GeAs (C2/m) | vdW-DF-cx | volume of the unit cell (Z = 12): 545.5 Å³
BeCN2 (P42/mmc) | hybrid DFT (HSE06) | conventional cell volume (8 atoms): 75.60 Å³ | volume per atom: 9.450 Å³